CuAlSi₂As₄ (I4̄) / r2SCAN with spin-orbit coupling / spin-orbit split-off energy Δ_SO (r2SCAN): 0.180 eV / r²SCAN spin-splitting energy ΔE at the VBM: 2 meV / valence-band-edge Rashba constant calculated with r²SCAN: 0.14 eV Å / r²SCAN VB-edge uniaxial spin fraction: 50 % / r2SCAN overall share of valence-band-edge spins along a single axis: 50 %